{"formula": "W₃PN₂", "sg": "P-62c, hexagonal", "xc": "DFT (PBEsol)", "remark": "doubtful: the cell and its end members may not have kept one structure", "ΔH_mix relative to WN (P-6m2) and WP (P-6m2) [meV per atom]": 270.1}